With SOGGA, we obtain for CsBrF2 [No. 166] a unit cell volume (hexagonal axes, 12 atoms) of 367.6 Å³.
With PET-OMat-S+D3(BJ) (machine-learned potential), we obtain for InGaAlAs3 (indium gallium aluminum arsenide) [No. 8] a unit cell volume (Z = 2) of 295.2 Å³.
Calculations on CaSr3S4 (calcium strontium sulfide) [No. 65] with r²SCAN yield a unit cell volume of 423.5 Å³ and a number of formula units Z of 2.
Calculations on BaLaNi2Bi2 [P-3m1] with GGA-PBEsol yield a unit cell volume of 158.2 Å³ and a number of atoms in the cell of 6.
Calculations on SrCa(CO3)2 [No. 26] with r2SCAN+rVV10 yield a unit cell volume of 242.4 Å³ and a number of formula units Z of 2.
With rev-vdW-DF2, we obtain for KScSe2 (potassium scandium selenide) [No. 164] a unit cell volume (4 atoms) of 105.1 Å³.
Calculations on ThTiO4 (thorium titanium oxide) [No. 141] with r2SCAN+U yield a unit cell volume of 358.3 Å³ and a number of formula units Z of 4.
With r²SCAN, we obtain for inverse perovskite Ba3SiO a unit cell volume of 618.4 Å³ and a number of formula units Z of 4.
With DFT-LDA, we obtain for manganese dioxide (MnO2) [No. 225] (remark: doubtful) a unit cell volume of 93.37 Å³ and a number of atoms in the cell of 12.
With GGA-PBEsol, we obtain for Ca3ZnSe4 (calcium zinc selenide) [No. 221] a unit cell volume (8 atoms) of 191.2 Å³ and a volume per atom of 23.89 Å³.
Calculations on B20 AlPt with MEAM (force field) yield a unit cell volume (Z = 4) of 116.0 Å³.
With PBE+D3(BJ), we obtain for beryllium chloride (BeCl2) [No. 164] a unit cell volume (3 atoms) of 52.06 Å³.
With GGA-PBEsol, we obtain for Rb3TaSe2Po2 [No. 42] a unit cell volume (32 atoms) of 1282 Å³.
With GGA-PBEsol, we obtain for ScAl2Te4 (scandium aluminum telluride) [No. 74] a unit cell volume (28 atoms) of 798.3 Å³.
Calculations on SnGeSi10 [No. 8] with GFN1-xTB (tight binding) yield a unit cell volume (Z = 2) of 547.7 Å³ and a volume per atom of 22.82 Å³.
With GGA-PBEsol, we obtain for TaIn3 intermetallic [No. 139] a unit cell volume (Z = 2) of 162.3 Å³ and a volume per atom of 20.29 Å³.
Calculations on SnSi3Ge4 [No. 215] with GFN1-xTB (tight binding) yield a unit cell volume of 192.6 Å³ and a number of formula units Z of 1.
With r2SCAN+rVV10, we obtain for BaCaCl4 (barium calcium chloride) [No. 13] a unit cell volume of 357.5 Å³ and a number of formula units Z of 2.
Calculations on technetium mononitride (TcN) [No. 216] with r2SCAN+rVV10 yield a unit cell volume (Z = 4) of 93.92 Å³.
With MACE-MPA-0 (machine-learned potential), we obtain for GeSi12C [R3m] a unit cell volume (hexagonal axes, Z = 3) of 810.0 Å³.
Calculations on hcp cesium with GGA-PBE yield a unit cell volume (2 atoms) of 234.3 Å³.
With SevenNet-l3i5 (machine-learned potential), we obtain for Y6ScGaN8 (yttrium scandium gallium nitride) [No. 10] a unit cell volume of 220.9 Å³ and a number of atoms in the cell of 16.
Calculations on Na15Pb4 intermetallic [No. 220] with r²SCAN yield a unit cell volume (76 atoms) of 2302 Å³ and a volume per atom of 30.29 Å³.
Calculations on yttrium oxyselenide (Y2O2Se) [No. 139] with GGA-PBE yield a unit cell volume of 178.9 Å³ and a number of atoms in the cell of 10.